Calculated properties

With GGA-PBEsol, we obtain for monoclinic La2Zn3Al in Cm a density of states within about 0.2 eV of the Fermi level of 0.625 states/eV per atom, a shear modulus (Hill average) of 32.33 GPa, a Young's modulus (Hill average) of 81.08 GPa, a Drude plasma energy (mean over directions) of 3.382 eV, a resistivity times mean free path, ρλ (mean over directions) of 17.97 10⁻¹⁶ Ω m² and a Poisson's ratio (Hill average) of 0.254. With r²SCAN, we obtain for orthorhombic Sr2Mn2O5 in Pbam (remark: without LO-TO splitting) a top optical phonon of 637 cm-1. With r2SCAN+rVV10, we obtain for K3Bi3PuS8 in R-3m a mean electron mass of 11.00 m_e. Calculations on rhombohedral AgPtSe2 in R3m with r2SCAN+rVV10 yield a net moment of 0.0 μB/atom. Calculations on defect chalcopyrite HgAl2Se4 in I-4 with GW (G0W0 from r2SCAN) yield a theoretical least direct gap of 2.88 eV, a quasiparticle weight at valence top of 0.77, a quasiparticle weight at conduction bottom of 0.80, a theoretical band gap with spin-orbit coupling of 2.77 eV and a theoretical least direct gap with spin-orbit coupling of 2.77 eV. Calculations on orthorhombic Y3Au3Ag3Al2Ga in Imm2 (uniaxially strained by +3.6% along [001], zero transverse strain) with r²SCAN yield a theoretical band gap of 0.0 eV. Calculations on rhombohedral Ti3TaC2N2 in R-3m with r²SCAN yield a theoretical band gap with spin-orbit coupling of 0.00 eV. With PBEsol+DMFT at 600 K, we obtain for monoclinic Ni5O6 in C2/m a magnetic ions' share of the states at the poorer edge of the gap by DMFT, taken as 0 if there is no gap or a wide band sets it of 40 %. With r²SCAN, we obtain for orthorhombic Ca7RhN6 in Ibam an elastic constant (C44) of 42.7 GPa, an elastic constant (C55) of 35.6 GPa and an elastic constant (C66) of 49.5 GPa. With r²SCAN, we obtain for As-site O adjacent to As-site Te (O_As–Te_As) in zinc-blende GaAs in F-43m a metastable transition level above valence band (+2/+1) of 0.55 eV. With r2SCAN + spin-orbit coupling, we obtain for p-type transport in orthorhombic In3AlF6 in Fmmm (remark: The undoped crystal's own electrons and holes change the coefficient by 10 μV/K or more up to 10¹⁸ per cm³ at 900 K, and the second set's often at heavier doping and lower temperature too. Those values hang on the gap, and on giving electrons and holes the same relaxation time. r2SCAN usually makes a gap too narrow. HSE06 gives these bands a gap of 1.75 eV) a highest power factor over relaxation time (300 K) of 11 ×10¹⁰ W/(m K² s), a highest power factor over relaxation time (600 K) of 24 ×10¹⁰ W/(m K² s) and a highest power factor over relaxation time (900 K) of 36 ×10¹⁰ W/(m K² s). With HSE, we obtain for hexagonal LaLi3Al2 in P6/mmm a volume of 21 Å³/atom. Calculations on orthorhombic Fe4Co2PtNi3 in Amm2 (at a pressure of 12 GPa) with PBEsol+DMFT yield a largest lasting moment of a d shell in the paramagnet of 2.209 μB and a largest instantaneous moment of a d shell of 2.567 μB. With r²SCAN, we obtain for tetragonal MgRhAuIn in P4mm an absorption of a small sphere in water (400 to 700 nm) of 25 μm²/μm³ and an absorption of a small sphere in water (700 to 1350 nm) of 4.1 μm²/μm³. With r²SCAN, we obtain for monoclinic Sr2ZnPtO6 in P2_1/c an electrons per atom (filled shells, Zn 3d) of 9.9, a band centre from the Fermi level (filled shells, Zn 3d) of -4.90 eV, an electrons per atom (filled shells, Pt 5d) of 7.1, a band centre from the Fermi level (filled shells, Pt 5d) of -5.17 eV, an electrons per atom (filled shells, O 2p) of 5.1 and a band centre from the Fermi level (filled shells, O 2p) of -2.58 eV. With HSE, we obtain for monoclinic NpO2(IO3)2 in P2_1/c a sizes of the largest moments within atomic spheres (Np) of 0.80 μB.